## ordered Cd$_{0.6}$Hg$_{0.4}$S$_{0.2}$Te$_{0.8}$ (R3m, #160)
r²SCAN results
lowest optical phonon at the zone centre (negative if imaginary): 16.01 cm⁻¹